{"compound": "GeSi3", "space_group": "I-42d", "method": "HSE06+D3", "magnetic moment per formula unit [μB]": 0.00}
{"compound": "Cr2Mo2N3", "space_group": "P-3m1", "method": "r²SCAN", "magnetic moment per formula unit [μB]": 0.00}
{"compound": "Ti5Pt4Zn", "space_group": "P4/mmm", "method": "r²SCAN", "magnetic moment per formula unit [μB]": 0.00}
{"compound": "Co2OF3", "space_group": "Cmcm", "method": "r2SCAN+U", "magnetic moment per formula unit [μB]": 1.00}
{"compound": "VPdPt2 intermetallic", "space_group": "P4/mmm", "method": "optB86b-vdW+SOC", "magnetic moment per formula unit [μB]": 1.22}
{"compound": "Na2KB3O6", "space_group": "Cc", "method": "r²SCAN", "magnetic moment per formula unit [μB]": 0.00}
{"compound": "samarium beryllium scandium sulfide (SmBe2ScS5)", "space_group": "P-4m2", "method": "r2SCAN+rVV10", "remark": "4f moments left out", "magnetic moment per formula unit [μB]": 0.00}
{"compound": "NbMnRu2 intermetallic", "space_group": "Fm-3m", "method": "r²SCAN", "remark": "the magnetic order is undecided", "magnetic moment per formula unit [μB]": 0.00}
{"compound": "gamma2-Al8Mn5", "space_group": "R3m", "method": "r²SCAN", "magnetic moment per formula unit [μB]": 3.6}
{"compound": "pyrochlore yttrium dititanate", "method": "r²SCAN", "magnetic moment per formula unit [μB]": 0.00}
{"compound": "niobium ruthenium boride (Nb2RuB2)", "space_group": "P4/mnc", "method": "r²SCAN", "magnetic moment per formula unit [μB]": 0.00}
{"compound": "La2MnCoGa2 intermetallic", "space_group": "P4/nmm", "method": "GGA-PBE", "magnetic moment per formula unit [μB]": 0.00}
{"compound": "HfTi2N2", "space_group": "Immm", "method": "r²SCAN", "magnetic moment per formula unit [μB]": 0.00}
{"compound": "Mn3FeAu8Zn4", "space_group": "Pm-3m", "method": "GGA-PBEsol", "remark": "another spin order may be lower", "magnetic moment per formula unit [μB]": 14.50}
{"compound": "Cr2AlB2", "space_group": "P4/mbm", "method": "r²SCAN", "magnetic moment per formula unit [μB]": 0.00}
{"compound": "nickel iron sulfide (NiFeS4)", "space_group": "P2_1/c", "method": "GGA-PBE", "magnetic moment per formula unit [μB]": 0.00}
{"compound": "Ir5CoAl6 intermetallic", "space_group": "Cmmm", "method": "GGA-PBEsol", "magnetic moment per formula unit [μB]": 0.57}
{"compound": "lithium protactinium uranium oxide (LiPaUO6)", "space_group": "C2/m", "method": "r²SCAN", "magnetic moment per formula unit [μB]": 0.00}
{"compound": "Ti3ZnGa2Al4 intermetallic", "space_group": "Cmmm", "method": "r²SCAN", "magnetic moment per formula unit [μB]": 0.00}
{"compound": "AgP2VS6", "space_group": "P2/c", "method": "rev-vdW-DF2", "remark": "other calculations of this phase find no net moment", "magnetic moment per formula unit [μB]": 1.83}
{"compound": "niobium vanadium fluoride (NbVF6)", "space_group": "I4/mmm", "method": "HSE", "magnetic moment per formula unit [μB]": 0.00}
{"compound": "ErV2 intermetallic", "space_group": "P6/mmm", "method": "GGA-PBEsol", "remark": "another spin order may be lower", "magnetic moment per formula unit [μB]": 2.60}
{"compound": "CoCu5 intermetallic", "space_group": "P2/m", "method": "TM", "remark": "another spin order may be lower", "magnetic moment per formula unit [μB]": 1.42}
{"compound": "In31RuTe16S32", "space_group": "Cm", "method": "r2SCAN+rVV10", "remark": "the magnetic order is undecided", "magnetic moment per formula unit [μB]": 1.00}
{"compound": "strontium titanium vanadium oxide (Sr2TiVO6)", "space_group": "P4/mmm", "method": "GGA-PBEsol", "remark": "other calculations of this phase find no net moment", "magnetic moment per formula unit [μB]": 0.58}
{"compound": "indium zirconium telluride (InZr3Te6)", "space_group": "P-31m", "method": "r2SCAN+rVV10", "magnetic moment per formula unit [μB]": 0.00}
{"compound": "Ti2B2N", "space_group": "P-6m2", "method": "r²SCAN", "magnetic moment per formula unit [μB]": 0.00}
{"compound": "V2Cr3Ru intermetallic", "space_group": "R-3m", "method": "r²SCAN", "remark": "another spin order may be lower", "magnetic moment per formula unit [μB]": 1.61}
{"compound": "LaPt3", "space_group": "Pm-3m", "method": "GGA-PBE", "magnetic moment per formula unit [μB]": 0.00}
{"compound": "lanthanum chromium carbide (LaCrC2)", "space_group": "P4/nmm", "method": "r²SCAN", "magnetic moment per formula unit [μB]": 0.00}
{"compound": "cubic Laves phase Cu2Mg", "method": "GGA-PBEsol", "magnetic moment per formula unit [μB]": 0.00}
{"compound": "yttrium nickel tin oxide (Y2NiSnO6)", "space_group": "P4/mmm", "method": "HSE03", "remark": "another spin order may be lower", "magnetic moment per formula unit [μB]": 2.0}